DFT results

Crystal	Symmetry	Case	Theory	Signed HSE06+SOC energy gap of the underlying bands (negative = overlap) [eV]
Rh3IrP4Te4	R3	temperature: 600, bands: hse06, doping: 21	r²SCAN's bands fitted to HSE06's (with spin-orbit coupling)	1.19